DFT results

[HSE06] Mg4NiRh [Cmmm]: formation energy from the elements = -0.34 eV atom⁻¹
[r²SCAN+rVV10] Tl3TeF [Pm-3m]: formation energy from the elements = -0.91 eV atom⁻¹
[r²SCAN] HfNiB2 [Cmcm]: formation energy from the elements = -0.80 eV atom⁻¹
[r²SCAN] Ba3Ru2TaO9 [P63/mmc]: formation energy from the elements = -2.53 eV atom⁻¹
[SevenNet-0 (machine-learned potential)] AuAlO2 [Pna21]: formation energy from the elements = -1.69 eV atom⁻¹